First-principles data

| Compound | Space group | Case | Theory | Remark | Result |
|---|---|---|---|---|---|
| Ti₈Nb₂Rh | C2/m | - | DFT (r2SCAN) | - | Ti 3d partial density of states at the Fermi level per eV per Ti atom 0.99; Nb 4d partial density of states at the Fermi level per eV per Nb atom 0.69; Rh 4d partial density of states at the Fermi level per eV per Rh atom 0.19 |
| Nb5Ni4As4 | I4/m | - | DFT (r2SCAN) | - | calculated VBM–CBM gap 0.0 eV |
| rubidium dihydrogen phosphite (RbH₂PO₃) | P2₁/c | F atom occupying an O lattice site (F_O), site 4e at 0.45 0.51 0.85, in equilibrium with the phases into which the crystal would decompose | r2SCAN with HSE06 band edges | further charges may be stable | ΔEf(q = +1) with the Fermi energy at the VBM -2.85 eV; ΔEf(q = 0) with the Fermi energy at the VBM 2.47 eV; ΔEf(q = -1) with the Fermi energy at the VBM 6.83 eV |
| Zn₃BeS₄ | P-43m | at 300 K | DFT (r2SCAN) | - | wavenumber below which modes carry 50% of the heat in a polycrystal with 100 nm grains 79 cm⁻¹; wavenumber below which modes carry 90% of the heat in a polycrystal with 100 nm grains 129 cm⁻¹ |
| Cu₂F₅ | C2/c | at 300 K | DFT (r2SCAN) | - | 3rd-order/2nd-order force ratio in percent for thermal displacements with classical statistics 22; four-phonon percentage of the total scattering rate of heat-carrying phonons 9; percent of lattice heat conduction due to interband phonon tunneling 9 |
| BaSr₂MgSi₂O₈ | P-3m1 | - | DFT (r2SCAN) | - | average partial charge on barium by Bader partitioning 1.62 e; average partial charge on strontium by Bader partitioning 1.62 e; average partial charge on magnesium by Bader partitioning 1.77 e; average partial charge on silicon by Bader partitioning 3.29 e; average partial charge on oxygen by Bader partitioning -1.65 e |
| ZnSnAsP | R3m | holes | HSE06 with spin–orbit coupling | - | S (600 K, doping 1e+18 cm⁻³) 552 μV K⁻¹; S (600 K, doping 1e+19 cm⁻³) 364 μV K⁻¹; S (600 K, doping 1e+20 cm⁻³) 186 μV K⁻¹; S (600 K, doping 1e+21 cm⁻³) 58 μV K⁻¹ |
| BaYb(CN₂)Cl₂ | Cm | - | hybrid DFT (HSE06) | - | calculated VBM–CBM gap 2.8 eV |
| CdI2-type nickel dioxide | - | -1.6% uniaxial strain along [1-100] | vdW-DF2 | doubtful: it relaxed to a cell whose proportions differ from the given one's by over 8%; without LO-TO splitting | highest Γ-point phonon frequency 601 cm⁻¹ |
| yttrium monocarbide (YC) | R-3m | - | PET-OMAD-S (machine-learned potential) | - | lowest ω_opt(Γ) (< 0 if imaginary) -636.5 cm⁻¹ |
| Y6BiP2Te3 | C2/m | - | r2SCAN+rVV10 | - | density of electronic states at εF 0.28 per eV per atom |
| LiFeGe2O6 | C2/c | - | r2SCAN+U | - | me* (26° from [101]) 24 m_0 |
| Rb2Li2P2Se6 | C2/m | - | r2SCAN+rVV10 | - | density-of-states mass of conduction electrons 1.4 m_0; effective density of states for electrons at T = 300 K 4e+19 per cm³; CB1–CB2 separation 0.35 eV; effective mass of holes 0.99 m_0; mh* (DOS) 1.3 m_0; NV (300 K) 3.5e+19 per cm³ |
| Si₀.₆₁B₀.₃₉O₁.₀₅₈N₀.₄₉₈ glass | - | - | r2SCAN+rVV10 | a learned potential made the glass | high-frequency dielectric constant 2.59; static dielectric constant 4.61 |
| Sc₄AsP₂Te | Cmmm | - | DFT-PBEsol | - | Debye characteristic temperature from elastic data 436.2 K |
| ordered Sr₀.₇₅Ca₀.₂₅Cl₂ | I4/mmm | - | DFT (r2SCAN) | without LO-TO splitting | highest Γ-point phonon frequency 217 cm⁻¹ |
| LiCl (100) (Fm-3m) with a Ba₂Nb₅O₉ (001) (P4/mmm) overlayer | - | - | r2SCAN+rVV10 | - | closest atomic contact across the interface 2.07 angstrom; interface dipole Δ -0.61 eV |
| Rb₂GaPuBr₆ | P2₁/c | - | r2SCAN+U | - | mean Rb Bader volume 30.2 Å³; mean Ga Bader volume 24.2 Å³; mean Pu Bader volume 21.5 Å³; mean Br Bader volume 43.5 Å³ |
| Mg₂HgZnSe₄ | I-42m | Fe atom occupying a Mg lattice site (Fe_Mg), in the growth that favours it most | r2SCAN+rVV10 with HSE06 band edges | - | formation energy with the Fermi level at midgap 0.28 eV |
| Y₅Pt₂In₄ | Pbam | - | DFT (r2SCAN) | - | average partial charge on yttrium by Bader partitioning 1.58 e; average partial charge on platinum by Bader partitioning -1.97 e; average partial charge on indium by Bader partitioning -0.99 e |
| Ca3LaInO4 | I4mm | - | r2SCAN, for the best-conducting or the mean polarisation | - | photon energy for an interband contribution of 1 to the imaginary permittivity (light polarized along the best-conducting direction or polarization-averaged) 0.37 eV |
| MgHfIrAl | F-43m | - | vdW-DF3-opt1 | - | lowest ω_opt(Γ) (< 0 if imaginary) 135.9 cm⁻¹ |
| Y2Cu4InGe3 | P-4m2 | - | DFT (r2SCAN) | - | stiffness matrix element C11 171 GPa; stiffness matrix element C12 50.3 GPa; stiffness matrix element C13 84.0 GPa; stiffness matrix element C33 151 GPa; stiffness matrix element C44 52.6 GPa; stiffness matrix element C66 56.6 GPa |
| Cs₂Bi(CO₃)₂ | C2/m | - | r2SCAN shifted to the HSE06 gap | - | long-wavelength index of refraction 1.77; ε_inf 3.13; index of refraction n for 589 nm light 2.14; double refraction at long wavelengths 0.210; 589 nm birefringence 1.048; photon energy at which the direct absorption coefficient reaches 1 μm⁻¹ 2.14 eV |